{"formula": "cadmium(II) oxide (CdO)", "sg": "P4₂/mnm", "xc": "DFT (PBE)", "cell volume V (Z = 4) [Å³]": 143.0}
{"formula": "PdCrV", "sg": "P4/nmm", "xc": "DFT (r2SCAN)", "volume of the unit cell [Å³]": 83.46, "number of atoms in the cell": 6}
{"formula": "ordered CsIn₀.₅Al₀.₅H₃", "sg": "Fm3̄m", "xc": "revPBE", "unit cell volume [Å³]": 735.8, "number of atoms in the cell": 40}
{"formula": "Ba₆PN₂I₃", "sg": "C2/m", "xc": "r2SCAN+rVV10", "volume of the unit cell [Å³]": 813.4, "number of formula units Z": 2}
{"formula": "BeSiP2", "sg": "I-42d", "xc": "DFT (r2SCAN)", "unit cell volume (Z = 4) [Å³]": 266.7}
{"formula": "SnRb₂O₂", "sg": "P2₁2₁2₁", "xc": "DFT (r2SCAN)", "volume of the conventional unit cell [Å³]": 493.8, "number of atoms in the cell": 20}
{"formula": "ordered Hg₀.₅Zn₀.₅Te", "sg": "P6₃mc", "xc": "PET-OMat-S (machine-learned potential)", "conventional cell volume (8 atoms) [Å³]": 265.2, "volume per atom [Å³]": 33.14}
{"formula": "ordered Ta₀.₅Nb₀.₅WMo", "sg": "Amm2", "xc": "DFT (PBEsol)", "unit cell volume [Å³]": 193.3, "number of atoms in the cell": 12, "volume per atom [Å³]": 16.11}
{"formula": "Nb₄Ta₂C₃N₃", "sg": "P3m1", "xc": "hybrid DFT (HSE06)", "cell volume (12 atoms) [Å³]": 128.6, "volume per atom [Å³]": 10.72}
{"formula": "Mg₄Te₃O", "sg": "P4̄3m", "xc": "DFT (r2SCAN)", "unit cell volume [Å³]": 210.6, "number of formula units Z": 1}
{"formula": "GaAl₂As₃", "sg": "Imm2", "xc": "GFN1-xTB (tight binding)", "unit cell volume [Å³]": 269.3, "number of formula units Z": 2}
{"formula": "bixbyite-type vanadium(III) oxide", "xc": "DFT (r2SCAN)", "unit cell volume [Å³]": 819.2, "number of atoms in the cell": 80, "volume per atom [Å³]": 10.24}
{"formula": "Eu₂Ba₂Sb₂O", "sg": "I4/mmm", "xc": "r2SCAN+rVV10", "conventional cell volume [Å³]": 441.1, "number of atoms in the cell": 14}
{"formula": "SrZrN2", "sg": "P63/mmc", "xc": "DFT (r2SCAN)", "unit cell volume (8 atoms) [Å³]": 115.8}
{"formula": "ZrSc2B6", "sg": "R-3m", "xc": "DFT (PBEsol)", "volume of the unit cell (hexagonal axes, 27 atoms) [Å³]": 268.3}
{"formula": "Zr₂Sc₂O₇", "sg": "Cmm2", "xc": "DFT (r2SCAN)", "volume of the unit cell [Å³]": 268.0, "number of atoms in the cell": 22}
{"formula": "Be₂AsN₃", "sg": "Cmc2₁", "xc": "DFT (r2SCAN)", "cell volume V (24 atoms) [Å³]": 207.1, "volume per atom [Å³]": 8.631}
{"formula": "ordered Mg₀.₂₅Cd₀.₂₅Zn₀.₅Se", "sg": "P3m1", "xc": "DFT-LDA", "cell volume V [Å³]": 390.7, "number of atoms in the cell": 16, "volume per atom [Å³]": 24.42}
{"formula": "B20 manganese monosilicide", "sg": "P2₁3", "xc": "SevenNet-0 (machine-learned potential)", "volume of the unit cell (8 atoms) [Å³]": 92.68, "volume per atom [Å³]": 11.59}
{"formula": "Ni2B", "sg": "I4/mcm", "xc": "vdW-DF3-opt2", "unit cell volume (12 atoms) [Å³]": 104.0}
{"formula": "V₃Li₄OF₁₁", "sg": "P1", "xc": "r2SCAN+U", "volume of the unit cell [Å³]": 197.4, "number of atoms in the cell": 19}
{"formula": "Zn2GeO4", "sg": "R-3", "xc": "DFT (PBEsol)", "unit cell volume (hexagonal axes, Z = 18) [Å³]": 1675}
{"formula": "InNi₂Ce₂", "sg": "P4/mbm", "xc": "DFT (r2SCAN)", "unit cell volume (10 atoms) [Å³]": 203.2}
{"formula": "PdBaNa", "sg": "Pnma", "xc": "DFT (r2SCAN)", "volume of the unit cell [Å³]": 355.3, "number of formula units Z": 4}